Computed values

compound & symmetry & theory & result \\
\hline
Y4SnPS2 & P2/m & r²SCAN & average Y Bader charge 1.77 e; average Sn Bader charge -1.90 e; average P Bader charge -1.99 e; average S Bader charge -1.59 e \\
LaPdAgAu & R3m & r²SCAN & average La Bader charge 1.67 e; average Pd Bader charge -0.67 e; average Ag Bader charge -0.13 e; average Au Bader charge -0.86 e \\
molybdenum gallium germanide (Mo$_{6}$GaGe) & Pm-3, #200 & r²SCAN & average Mo Bader charge 0.15 e; average Ga Bader charge -0.26 e; average Ge Bader charge -0.65 e \\
intermetallic La$_{2}$AuZn & Fm-3m, #225 & r²SCAN & average La Bader charge 1.35 e; average Au Bader charge -1.70 e; average Zn Bader charge -1.00 e \\